DFT results

Formula & Space group & Case & Method & Remark & Result \\
\hline
BaNb3S6 & P6_3/mcm & - & r2SCAN meta-GGA & - & wavelength (dip in reflectance) 420 nm; reflectance (dip in reflectance) 34 % \\
Li7O6Ta & R3 & hole carriers & r²SCAN with spin–orbit coupling & - & Seebeck coefficient at 300 K (doping 1e+18 per cm³) 607 μV/K; Seebeck coefficient at 300 K (doping 1e+19 per cm³) 410 μV/K; Seebeck coefficient at 300 K (doping 1e+20 per cm³) 222 μV/K; Seebeck coefficient at 300 K (doping 1e+21 per cm³) 99 μV/K \\
SrCaSn & Pnma & interstitial Ca & HSE06 hybrid DFT & further charges may be stable & transition level above valence band (+2/+1) 0.64 eV; transition level below conduction band (+2/+1) 0.03 eV; transition level above valence band (+1/0) 0.67 eV; transition level below conduction band (+1/0) 0.00 eV \\
CdHgSe2 & Pmn2_1 & electrons as charge carriers & HSE06 with spin–orbit coupling & - & Seebeck coefficient at 300 K (doping 1e+18 per cm³) -150 μV/K; Seebeck coefficient at 300 K (doping 1e+19 per cm³) -48 μV/K \\